r2SCAN run on Ir2 Pd1 Zn4 (space group I4/mmm, #139) finished: E_hull = 25 meV atom⁻¹, cohesive energy = 3.81 eV per atom, density of states at the Fermi level = 0.18 per eV per atom, γ_band = 2.94 mJ/(mol K²), density ρ = 11.89 g/cm³, formation enthalpy with spin-orbit coupling = -0.336 eV per atom
r2SCAN run on Cu1 Pd1 Ti2 (space group I4/mmm, #139) finished: E_hull = 80 meV atom⁻¹, cohesive energy = 4.64 eV per atom, density of states at the Fermi level = 0.74 per eV per atom, γ_band = 7.00 mJ/(mol K²), density ρ = 7.46 g/cm³
r2SCAN run on In1 Mg1 Zn17 (space group R3m, #160) finished: E_hull = 62 meV atom⁻¹, cohesive energy = 1.50 eV per atom, density of states at the Fermi level = 0.30 per eV per atom, γ_band = 13.3 mJ/(mol K²), density ρ = 6.98 g/cm³
r2SCAN run on Ga2 Ho3 Ni6 (space group Im-3m, #229) finished: E_hull = 0.0 meV atom⁻¹, density of states at the Fermi level = 0.61 per eV per atom, γ_band = 15.8 mJ/(mol K²), density ρ = 9.64 g/cm³
r2SCAN+rVV10 run on Ba2AuNpS5 (space group Cmc21) finished: E_hull = 68 meV atom⁻¹, cohesive energy = 4.88 eV per atom, density of states at the Fermi level = 0.18 per eV per atom, γ_band = 3.87 mJ/(mol K²), density ρ = 6.21 g/cm³, formation enthalpy with spin-orbit coupling = -1.710 eV per atom
r2SCAN+rVV10 run on Cr4 Ge1 Te8 (space group F-43m, #216) finished: E_hull = 39 meV atom⁻¹, cohesive energy = 3.35 eV per atom, density of states at the Fermi level = 0.27 per eV per atom, γ_band = 8.2 mJ/(mol K²), density ρ = 6.01 g/cm³, formation enthalpy with spin-orbit coupling = -0.340 eV per atom
r2SCAN run on RbEuF3 (space group R-3c) finished: E_hull = 51 meV atom⁻¹, cohesive energy = 4.66 eV per atom, density of states at the Fermi level = 0.26 per eV per atom, γ_band = 3.10 mJ/(mol K²), density ρ = 4.78 g/cm³
r2SCAN run on Fe7 Ga1 N2 (space group Fm-3m, #225) finished: E_hull = 123 meV atom⁻¹, cohesive energy = 4.57 eV per atom, density of states at the Fermi level = 0.62 per eV per atom, γ_band = 14.6 mJ/(mol K²), density ρ = 7.42 g/cm³